Calculated properties

Calculations on LaSe (Fm-3m) (on the lattice of LaSb) with DFT-PBEsol yield a bulk modulus B of 25 GPa.

With DFT (r2SCAN), we obtain for orthorhombic TaWMo2 (Cmm2) a minimum optical phonon frequency ω_min at the Γ point (imaginary modes negative) of 101.7 cm⁻¹.

Calculations on hexagonal MoGa2Al3 (P6322) with a learned potential, quasi-harmonic to first order, on a structure that the potential relaxed and DFT didn't yield a mean linear thermal expansivity at 300 K calculated with a machine-learned force field (MLFF) of 12.6 ×10⁻⁶ K⁻¹, a linear thermal expansivity α averaged over 300–1000 K with a machine-learned force field of 13.4 ×10⁻⁶ K⁻¹, an average Grüneisen parameter at 300 K from a machine-learning potential of 1.83, an α_V K_T (300 K, ML potential) of 4.48 MPa/K, a linear thermal expansion coefficient along the a axis at 300 K from a machine-learning potential of 14.4 ×10⁻⁶ K⁻¹ and a linear thermal expansion coefficient along the b axis at 300 K from a machine-learned potential of 14.4 ×10⁻⁶ K⁻¹.

With PET-OMAD-S (machine-learned potential), we obtain for tetragonal HfNbC2 (P4/mmm) a transverse wave speed c_T in a polycrystalline solid of 3.884 km/s and an elastic-constant Debye temperature T_D of 567.0 K.

Calculations on rhombohedral MnF3 (R-3) with r²SCAN+U+rVV10 yield a largest atomic magnetic moment of 4.00 Bohr magnetons, a J_s of 0.94 T and an energy of the lowest non-ferromagnetic order relative to the ferromagnetic state of 46 meV per magnetic atom. In experiments on MnF3 (monoclinic, C2/c), the ordered moment is 4 μB (for Mn, neutron diffraction).

With PET-OMAD-S (machine-learned potential), we obtain for trigonal Y3AgIr2 (P-3m1) a bulk modulus B of 112 GPa.

Calculations on cubic Fe3Ag (Pm-3m) with AM05 yield a net magnetic moment μ of 1.92 μ_B/atom.

Calculations on tetragonal GaSi2As (I-42d) with r²SCAN+rVV10 yield a calculated min. direct gap of 0.84 eV.